First-principles data

We ran DFT (r2SCAN) on tetragonal strontium titanate (+2% uniaxial strain along [100]) and found that its lowest optical phonon frequency at Γ (imaginary shown as negative) is -151.2 cm⁻¹, its ε_∞ (isotropic average) is 5.662 and its zero-frequency electronic refractive index (directional average) is 2.380. When unstrained SrTiO3 (Pm-3m) is measured, the refractive index is 2.49. When unstrained SrTiO3 (perovskite, Pm-3m) is measured, the electronic permittivity is 5.2.
When YPtAu2 (No. 123) is calculated with PET-OMAD-S (machine-learned potential), the lowest optical phonon frequency at Γ (imaginary shown as negative) is 86.77 cm⁻¹.
We ran DFT (r2SCAN) on Cd3Mg3S2Se4 (No. 156) and found that its lowest optical phonon frequency at Γ (imaginary shown as negative) is 25.16 cm⁻¹, its directionally averaged lattice thermal conductivity κ_L at 300 K is 7.436 W/m·K, its lattice thermal conductivity perpendicular to the c axis at 300 K is 8.847 W/m·K and its orientation-averaged phonon thermal conductivity at 300 K for isotopically pure material is 7.718 W/m·K.
We ran DFT (r2SCAN) on rhombohedral lanthanum gallate (No. 167) (+1.2% uniaxial strain along [1-100]) and found that its lowest optical phonon frequency at Γ (imaginary shown as negative) is 27.40 cm⁻¹, its ε_∞ (isotropic average) is 4.653 and its zero-frequency electronic refractive index (directional average) is 2.157.
When Pt2Al3 (No. 166) is calculated with MACE-MPA-0 (machine-learned potential), the lowest optical phonon frequency at Γ (imaginary shown as negative) is 46.47 cm⁻¹.
When Cd6HgTe7 (R3m) is calculated with MACE-MPA-0 (machine-learned potential), the lowest optical phonon frequency at Γ (imaginary shown as negative) is 14.77 cm⁻¹.
We ran MACE-MPA-0 (machine-learned potential) on La3YAs4 (No. 65) (on the lattice of La3YSb4) and found that its lowest optical phonon frequency at Γ (imaginary shown as negative) is 47.63 cm⁻¹.
We ran PBEsol+D3(BJ) on fluorine (No. 64) (remark: doubtful: it relaxed to a cell whose proportions differ from the given one's by over 8%) and found that its lowest optical phonon frequency at Γ (imaginary shown as negative) is 58.88 cm⁻¹.
We ran DFT-PBEsol on BaHN (No. 62) and found that its lowest optical phonon frequency at Γ (imaginary shown as negative) is 39.42 cm⁻¹.
We ran DFT-PBEsol on HfTeH2 (No. 31) and found that its lowest optical phonon frequency at Γ (imaginary shown as negative) is 83.16 cm⁻¹.
When tin diselenide (No. 4) is calculated with DFT (r2SCAN), the lowest optical phonon frequency at Γ (imaginary shown as negative) is 26.15 cm⁻¹.
We ran DFT-PBEsol on ZrNbRuC (P-6m2) and found that its lowest optical phonon frequency at Γ (imaginary shown as negative) is 48.46 cm⁻¹.
When MgLi2SiTe4 (No. 121) (+2% uniaxial strain along [100]) is calculated with DFT-PBEsol, the lowest optical phonon frequency at Γ (imaginary shown as negative) is 42.23 cm⁻¹, the ε_∞ (isotropic average) is 6.535 and the zero-frequency electronic refractive index (directional average) is 2.556.
We ran PET-OMat-S (machine-learned potential) on Cd3Zn3S2Te4 (No. 156) and found that its lowest optical phonon frequency at Γ (imaginary shown as negative) is 22.33 cm⁻¹.
We ran PBEsol+D3(BJ) on Fr2PdH6 (No. 225) (at 3 GPa) and found that its lowest optical phonon frequency at Γ (imaginary shown as negative) is 58.55 cm⁻¹, its ε_∞ (isotropic average) is 3.519, its zero-frequency electronic refractive index (directional average) is 1.876 and its Δn (n_e − n_o) is 0.000.
When CuGeNO (No. 59) is calculated with DFT (r2SCAN), the lowest optical phonon frequency at Γ (imaginary shown as negative) is 56.79 cm⁻¹.